First-principles data

With r2SCAN meta-GGA, we obtain for CaLaPd2Ge4 (space group Amm2) a C_abs/V of a small sphere in water (400–700 nm) of 19 μm²/μm³ and a C_abs/V of a small sphere in water (700–1350 nm) of 7.9 μm²/μm³.

With r2SCAN meta-GGA, we obtain for cementite-type Ni3C a C_abs/V of a small sphere in water (400–700 nm) of 18 μm²/μm³ and a C_abs/V of a small sphere in water (700–1350 nm) of 4.4 μm²/μm³.

With r2SCAN meta-GGA, we obtain for Ag7Te2S2 (space group C2/m) a C_abs/V of a small sphere in water (400–700 nm) of 9.1 μm²/μm³ and a C_abs/V of a small sphere in water (700–1350 nm) of 8.5 μm²/μm³.

With r2SCAN meta-GGA, we obtain for Zr4InSn (space group P4/mcc) a C_abs/V of a small sphere in water (400–700 nm) of 17 μm²/μm³ and a C_abs/V of a small sphere in water (700–1350 nm) of 6.0 μm²/μm³.

With r2SCAN meta-GGA, we obtain for TiCo6P4 (space group P-6m2) a C_abs/V of a small sphere in water (400–700 nm) of 11 μm²/μm³ and a C_abs/V of a small sphere in water (700–1350 nm) of 3.6 μm²/μm³.

With r2SCAN meta-GGA, we obtain for Mg2AgAu (space group P4/mmm) a C_abs/V of a small sphere in water (400–700 nm) of 8.8 μm²/μm³ and a C_abs/V of a small sphere in water (700–1350 nm) of 2.4 μm²/μm³.

Calculations on BiPdSe (space group P213) with r2SCAN meta-GGA yield a C_abs/V of a small sphere in water (400–700 nm) of 13 μm²/μm³ and a C_abs/V of a small sphere in water (700–1350 nm) of 5.3 μm²/μm³.

Calculations on MgIrIn2 (space group Cmcm) with r2SCAN meta-GGA yield a C_abs/V of a small sphere in water (400–700 nm) of 18 μm²/μm³ and a C_abs/V of a small sphere in water (700–1350 nm) of 5.0 μm²/μm³.